DFT results

crystal & space group & functional & ΔH$_f$ [eV/atom] \\
\hline
lithium calcium germanate (Li$_2$CaGeO$_4$) & I$\bar{4}$2m & r²SCAN & -2.45 \\
GaAlBN$_3$ & Cc & r²SCAN & -1.04 \\
K$_4$TlF$_5$ & Immm & r²SCAN & -2.71 \\
V4FeRu & P4/mmm & r²SCAN & -0.23 \\